{"compound": "VScO3", "space_group": "R-3", "method": "r²SCAN+U shifted to the HSE06 gap", "absorption threshold for vertical transitions at α = 1 μm⁻¹ [eV]": 2.81, "calculated absorption onset relative to the band gap [eV]": 0.11, "absorption threshold for vertical transitions at α = 10 μm⁻¹ [eV]": 3.05, "direct optical absorption coefficient α at λ = 589 nm [per μm]": 0.00, "η_max of an ideal 0.5 μm thick solar cell (direct transitions only) [%]": 6.2}
{"compound": "HoPr2K3Se6", "space_group": "C2/m", "method": "r²SCAN+rVV10 shifted to the HSE06 gap", "remark": "4f levels left out", "absorption threshold for vertical transitions at α = 1 μm⁻¹ [eV]": 3.28, "calculated absorption onset relative to the band gap [eV]": 0.63, "absorption threshold for vertical transitions at α = 10 μm⁻¹ [eV]": 3.41, "direct optical absorption coefficient α at λ = 589 nm [per μm]": 0.00, "η_max of an ideal 0.5 μm thick solar cell (direct transitions only) [%]": 2.0}